| formula | space group | system | method | lattice thermal conductivity within one 100 nm grain (a) [W/(m K)] | lattice thermal conductivity within one 100 nm grain (b) [W/(m K)] | lattice thermal conductivity within one 100 nm grain (c) [W/(m K)] |
|---|---|---|---|---|---|---|
| monoclinic Cs4ZrO4 | #14 | at a temperature of 300 K | r²SCAN+rVV10 | 0.52 | 0.53 | 0.60 |
| monoclinic K2BeO2 | #14 | at a temperature of 300 K | DFT-r2SCAN | 1.2 | 0.85 | 1.1 |
| LiBaBO3 | P21/c | at 300 K | DFT-r2SCAN | 1.3 | 1.5 | 1.5 |
| orthorhombic CaFeGaO4 | #63 | at a temperature of 600 K | r²SCAN+U | 5.1 | 4.0 | 11 |